crystal & space group & functional & remark & result \\
\hline
AuAg2Sb & P-6m2 & r2SCAN & - & volume of the conventional unit cell (4 atoms) 80.13 Å³ \\
Li2BaMg2Si2 & R-3m & PBEsol & - & volume of the conventional unit cell (hexagonal axes, 21 atoms) 460.1 Å³ \\
PbTiF6 & Fm-3m, No. 225 & r2SCAN & - & unit cell volume (32 atoms) 646.7 Å³ \\
IrCo3Al4 & P4/mmm & mBEEF & - & conventional cell volume (Z = 1) 93.36 Å³ \\
HfNbN2 & P-6m2, No. 187 & PET-MAD-S 1.6 (machine-learned potential) & - & conventional cell volume 44.22 Å³; number of atoms in the cell 4 \\
VNbWRu3 & P4mm & r2SCAN & - & unit cell volume 88.34 Å³; number of formula units Z 1 \\
ditantalum pentoxide & Pmmn, No. 59 & r2SCAN & - & cell volume 193.4 Å³; number of atoms in the cell 14 \\
RbAgC2 & P4/mmm, No. 123 & HSE06 & - & unit cell volume (4 atoms) 110.3 Å³ \\
MgPd3Al2 & P4/mmm & r2SCAN & - & volume of the conventional unit cell 88.80 Å³; number of atoms in the cell 6 \\
GdV3O6 & Pnma, No. 62 & r2SCAN & - & unit cell volume 869.6 Å³; number of formula units Z 8; volume per atom 10.87 Å³ \\
Cs2NiSe6 & C2/m, No. 12 & r2SCAN+rVV10 & - & cell volume (18 atoms) 556.9 Å³ \\
In2Al3As3Bi2 & R3m & PET-OMat-S (machine-learned potential) & - & unit-cell volume (hexagonal axes) 880.8 Å³; number of formula units Z 3 \\
InGa2As2Sb & Imm2, No. 44 & PBEsol & - & cell volume 315.8 Å³; number of formula units Z 2 \\
Ca6N2PSb & P4/mmm & PBEsol & - & unit cell volume (Z = 1) 213.1 Å³ \\
ordered Cs0.5Li0.5FeO2 & P2_1, No. 4 & r2SCAN & - & volume of the conventional unit cell (16 atoms) 252.5 Å³ \\
MnRh2O4 & Fd-3m & PBE+U & - & volume of the conventional unit cell 664.2 Å³; number of atoms in the cell 56 \\
Rh5MgAl4 & P4/mmm, No. 123 & PET-OMat-S (machine-learned potential) & - & unit-cell volume (Z = 1) 138.1 Å³ \\
SrFeSiO4 & P1 & r2SCAN+U & - & volume of the unit cell 182.3 Å³; number of atoms in the cell 14; volume per atom 13.02 Å³ \\
PbSn & P3m1 & MACE-MPA-0 (machine-learned potential) & doubtful: it relaxed to a cell whose proportions differ from the given one's by over 8% & unit cell volume (Z = 3) 206.3 Å³ \\
MgAg2SnSSe3 & Cm & BEEF-vdW & - & volume of the unit cell (Z = 2) 446.1 Å³ \\
InAlP2 & P-6m2 & MACE-MPA-0 (machine-learned potential) & - & volume of the conventional unit cell 89.96 Å³; number of atoms in the cell 4 \\
HfZr2SSe5 & Cm, No. 8 & PET-OMAD-S+D3(BJ) (machine-learned potential) & - & volume of the conventional unit cell (Z = 2) 399.9 Å³; volume per atom 22.22 Å³ \\
Ga3P2As & P3m1, No. 156 & PBE & - & volume of the conventional unit cell 130.6 Å³; number of atoms in the cell 6; volume per atom 21.76 Å³ \\
ScIr2Ga4 & R-3m, No. 166 & r2SCAN+SOC & - & cell volume V (hexagonal axes) 336.5 Å³; number of formula units Z 3 \\